Simulation summary

LiYH4 (Pban) by DFT (r2SCAN) → unit-cell volume (Z = 6) 392.4 Å³
Sn2Cs2S3 (I2_13, cubic) by r²SCAN+rVV10 → unit-cell volume (Z = 4) 1102 Å³
NbVO4 (P-4m2, tetragonal) by MACE-MPA-0 (machine-learned potential) → unit-cell volume (Z = 1) 61.57 Å³
Pd2LaGeSb (P4/nmm, tetragonal) by DFT (r2SCAN) → unit-cell volume 210.9 Å³, number of formula units Z 2
SnTiBa2O6 (P4/mmm, tetragonal) by PET-OMAD-S (machine-learned potential) → unit-cell volume 133.0 Å³, number of atoms in the cell 10, volume per atom 13.30 Å³
CsZnBi (Cmcm) by DFT (r2SCAN) → unit-cell volume (Z = 4) 546.0 Å³
Ag3GeF7 (Cm, monoclinic) by DFT (r2SCAN) → unit-cell volume (22 atoms) 306.7 Å³
half-Heusler IrHfAs by DFT (LDA) → unit-cell volume 218.6 Å³, number of formula units Z 4
C6H18B3Cl6N3Si3 (R3c, rhombohedral) by HSE06+D3(BJ) → unit-cell volume (hexagonal axes) 2991 Å³, number of atoms in the cell 234, volume per atom 12.78 Å³
MgCs3Br5 (I4/mcm, tetragonal) by r²SCAN+rVV10 → unit-cell volume 1386 Å³, number of atoms in the cell 36
CuAu-ordered GaInSb2 by r²SCAN+rVV10+SOC → unit-cell volume (4 atoms) 126.0 Å³
hexagonal diplatinum silicide by DFT (r2SCAN) → unit-cell volume 131.0 Å³, number of atoms in the cell 9